First-principles data

r²SCAN+U run on CuMg30FeO32 in P4/mmm finished: electric field gradient (EFG) V_zz at copper nuclei = -23.3 ×10²¹ V/m², asymmetry parameter η of the Cu EFG tensor = 0.00, modulus of the copper nuclear quadrupole coupling e²Qq/h = 124 MHz, highest nuclear quadrupole resonance frequency of copper = 62.1 MHz, electric field gradient (EFG) V_zz at iron nuclei = 12.9 ×10²¹ V/m², asymmetry parameter η of the Fe EFG tensor = 0.00